BaPt2Ga2 (Fddd, #70) by r2SCAN => plasma frequency 2.48 eV, root-mean-square Fermi velocity 4.51 ×10⁵ m/s, resistivity–mean free path product (ρλ) 39.8 ×10⁻¹⁶ Ω m², ω_p,min 1.81 eV, max. plasma freq. 3.03 eV, ρλ along the most favorable axis 31.0 ×10⁻¹⁶ Ω m²
Pt3Bi2Se2 (I213, #199) by r2SCAN => plasma frequency 3.19 eV, root-mean-square Fermi velocity 6.37 ×10⁵ m/s, resistivity–mean free path product (ρλ) 32.7 ×10⁻¹⁶ Ω m²
Sc2AgZn (Fm-3m, #225) by r2SCAN => plasma frequency 5.09 eV, root-mean-square Fermi velocity 5.32 ×10⁵ m/s, resistivity–mean free path product (ρλ) 10.5 ×10⁻¹⁶ Ω m²
Rh6Zn5Ge (Cmmm) by r2SCAN => plasma frequency 5.89 eV, root-mean-square Fermi velocity 7.22 ×10⁵ m/s, resistivity–mean free path product (ρλ) 10.7 ×10⁻¹⁶ Ω m², ω_p,min 5.63 eV, max. plasma freq. 6.17 eV, ρλ along the most favorable axis 10.0 ×10⁻¹⁶ Ω m²
YPd8 (I4/mmm, #139) by r2SCAN => plasma frequency 4.68 eV, root-mean-square Fermi velocity 3.46 ×10⁵ m/s, resistivity–mean free path product (ρλ) 10.1 ×10⁻¹⁶ Ω m², ω_p,min 4.59 eV, max. plasma freq. 4.85 eV, ρλ along the most favorable axis 8.99 ×10⁻¹⁶ Ω m²
SrAg6Au6 (Immm) by r2SCAN => plasma frequency 5.51 eV, root-mean-square Fermi velocity 9.32 ×10⁵ m/s, resistivity–mean free path product (ρλ) 16.0 ×10⁻¹⁶ Ω m², ω_p,min 5.21 eV, max. plasma freq. 5.86 eV, ρλ along the most favorable axis 14.4 ×10⁻¹⁶ Ω m²
NiSn2 (P-1, #2) by r2SCAN => plasma frequency 5.54 eV, root-mean-square Fermi velocity 6.96 ×10⁵ m/s, resistivity–mean free path product (ρλ) 11.9 ×10⁻¹⁶ Ω m², ω_p,min 4.64 eV, max. plasma freq. 6.05 eV, ρλ along the most favorable axis 10.5 ×10⁻¹⁶ Ω m²
CaIr4B4 (P42/n) by r2SCAN => plasma frequency 3.06 eV, root-mean-square Fermi velocity 2.88 ×10⁵ m/s, resistivity–mean free path product (ρλ) 17.9 ×10⁻¹⁶ Ω m², ω_p,min 1.74 eV, max. plasma freq. 4.70 eV, ρλ along the most favorable axis 8.45 ×10⁻¹⁶ Ω m²